DFT results

| compound | space group | method | absolute value of eQV_zz/h at the germanium nucleus [MHz] | frequency of the uppermost Ge NQR line [MHz] |
|---|---|---|---|---|
| Gd₂Ge₂O₇ | C2/m | r2SCAN | 29.4 | 4.89 |